When RbF(100) (Fm-3m)/MgSe2(100) (Pa-3) is calculated with r²SCAN+rVV10 with HSE06 band edges, the hole barrier from RbF into MgSe2 is -2.11 eV and the electron barrier from MgSe2 into RbF is 2.96 eV.

When F-43m AlAs(110) on F-43m BAs(110) is calculated with r²SCAN+rVV10 with HSE06 band edges, the hole barrier from AlAs into BAs is -0.91 eV and the electron barrier from BAs into AlAs is -0.68 eV.

We ran HSE06 hybrid DFT on AgInS2(101) (I-42d)/CdSnP2(101) (I-42d), lattice match 2 (remark: this method missed its lab check) and found that its hole barrier from AgInS2 into CdSnP2 is -0.49 eV and its electron barrier from CdSnP2 into AgInS2 is -0.24 eV.

When MgSiAs2(101) (I-42d)/AgAlS2(101) (I-42d), lattice match 3 is calculated with r²SCAN+rVV10 with HSE06 band edges (remark: this method missed its lab check), the hole barrier from MgSiAs2 into AgAlS2 is 0.62 eV and the electron barrier from AgAlS2 into MgSiAs2 is -0.81 eV.

We ran r²SCAN+rVV10 with HSE06 band edges on ZrO2(110) (Fm-3m)/InGaSb2(112) (P-4m2) [zincblende (110)] and found that its hole barrier from ZrO2 into InGaSb2 is -3.58 eV and its electron barrier from InGaSb2 into ZrO2 is 1.30 eV.

When Zr2N2S(0001) (P6_3/mmc)/SrZn2P2(0001) (P-3m1) is calculated with r²SCAN+rVV10 with HSE06 band edges, the hole barrier from Zr2N2S into SrZn2P2 is -1.11 eV and the electron barrier from SrZn2P2 into Zr2N2S is -1.13 eV.

We ran r²SCAN+rVV10 with HSE06 band edges on Fm-3m NaH(100) on Ia-3 Sc2O3(100) and found that its hole barrier from NaH into Sc2O3 is 0.932 eV and its electron barrier from Sc2O3 into NaH is 0.142 eV.

We ran r²SCAN+rVV10 with HSE06 band edges on CaF2(111) (Fm-3m)/AgScO2(01-12) (R-3m), lattice match 3 and found that its hole barrier from CaF2 into AgScO2 is -4.06 eV and its electron barrier from AgScO2 into CaF2 is 1.91 eV.

When SrCN2(01-12) (R-3m)/Bi2Al4O9(010) (Pbam) is calculated with r²SCAN+rVV10 with HSE06 band edges, the hole barrier from SrCN2 into Bi2Al4O9 is 1.47 eV and the electron barrier from Bi2Al4O9 into SrCN2 is 2.01 eV.

When ZnGeAs2(110) (I-42d)/KBr(100) (Fm-3m), lattice match 2 is calculated with r²SCAN+rVV10 with HSE06 band edges, the hole barrier from ZnGeAs2 into KBr is 1.66 eV and the electron barrier from KBr into ZnGeAs2 is -2.84 eV.

We ran r²SCAN+rVV10 with HSE06 band edges on OsP2(001) (Pnnm)/Cs2PtC2(10-10) (P-3m1) and found that its hole barrier from OsP2 into Cs2PtC2 is -0.94 eV and its electron barrier from Cs2PtC2 into OsP2 is -1.07 eV.

We ran r²SCAN+rVV10 on I-42d MgSiAs2(110) on I-42d AgAlSe2(110) (remark: not checked against measurements) and found that its hole barrier from MgSiAs2 into AgAlSe2 is 0.44 eV and its electron barrier from AgAlSe2 into MgSiAs2 is 0.11 eV.